We ran r²SCAN on Zn4Mg2Y (Immm) and found that its stiffness coefficient c44 is 40.4 GPa, its stiffness coefficient c55 is 12.0 GPa and its stiffness coefficient c66 is 33.4 GPa. We ran r²SCAN on IrPdZnGa (P4mm) and found that its principal EFG component Vzz at the Pd site is -2.19 ×10²¹ V/m², its EFG asymmetry parameter η at the Pd site is 0.00, its Pd quadrupolar coupling constant CQ (absolute value) is 34.9 MHz, its highest Pd NQR frequency is 10.5 MHz, its principal EFG component Vzz at the Zn site is 1.12 ×10²¹ V/m² and its EFG asymmetry parameter η at the Zn site is 0.00. When Li2SeO4·H2O (P21) is calculated with r²SCAN, the stiffness coefficient c44 is 26.5 GPa, the stiffness coefficient c55 is 15.3 GPa, the stiffness coefficient c66 is 14.5 GPa, the stiffness coefficient c15 is -2.6 GPa, the stiffness coefficient c25 is 1.6 GPa and the stiffness coefficient c35 is 1.7 GPa. When a film of cubic TbHg(100) on tetragonal SnO(001) is calculated with r2SCAN+rVV10, the minimum interfacial distance is 3.32 Å and the interface dipole (ID) is -0.71 eV. We ran r2SCAN+rVV10 on MnBiSe2Br (Pnma) and found that its computed smallest valence-to-conduction band separation at the same k-point is 1.88 eV and its computed band gap with SOC is 1.04 eV. When CrBiO4 (Fddd) is calculated with r2SCAN+U, the on-site magnetic moment m_Cr is 0.83 Bohr magnetons. We ran r2SCAN+rVV10 on beryllium telluride (P63mc) and found that its ρ_calc is 5.07 g/cm³, its decomposition energy (negative if stable) is -459 meV/atom and its E_coh per atom is 3.65 eV atom⁻¹. Experiment gives BeTe (F-43m) a density of 5.09 g/cm³ and a cohesive energy of 661 kJ/mol, or 3.43 eV per atom (heats of formation). We ran r2SCAN+rVV10 on ErSm2K3Se6 (C2/m) and found that its average electron effective mass is 0.53 m_0. We ran r2SCAN+rVV10 on a film of orthorhombic CrB(111) on orthorhombic AlGaN2(010) [wurtzite (10-10)] (remark: this method failed a lab check: work of separation) and found that its interfacial work of separation is 2.29 J m⁻². When an indium-on-silver antisite (InAg) in InAgSeS (Cc) (in the growth that favours it most) is calculated with r2SCAN+rVV10 with HSE06 band edges (remark: further charges may be stable), the formation energy at the VBM for charge state +2 is -0.57 eV, the formation energy at the VBM for charge state +1 is 0.59 eV and the formation energy at the VBM for charge state 0 is 1.80 eV. We ran r²SCAN on Ca3SrGeSi3 (Pmm2) (remark: metallic, and in good metals electrons carry most of the heat) and found that its B/G is 1.38, its longitudinal sound velocity is 5.80 km/s, its transverse elastic wave velocity vt is 3.52 km/s, its Debye sound velocity vD is 3.89 km/s, its θD is 396 K and its minimal lattice thermal conductivity (k_min) is 0.84 W/(m K). We ran r²SCAN on RuTa3 (Immm) and found that its N(EF) is 0.46 per eV per atom. We ran r²SCAN on the (11-20) surface of SrAu2AgZn2 (P-3m1) (6.7 Å film) and found that its γ_surf is 0.88 J m⁻². When Pd4Cr (I4/m) is calculated with GGA-PBEsol (remark: not the ground state), the transverse elastic wave velocity in the polycrystal is 2.385 km/s and the Debye temperature (elastic) is 328.9 K. When Al2CaSe4(1 0 0) (I422) (11.2 Å film) is calculated with HSE, the computed energy gap is 3.65 eV. When InAg2YO4 (P-3m1) is calculated with r²SCAN, the formation energy relative to the convex hull is 20 meV/atom, the E_coh per atom is 4.79 eV atom⁻¹ and the ρ_calc is 6.41 g/cm³.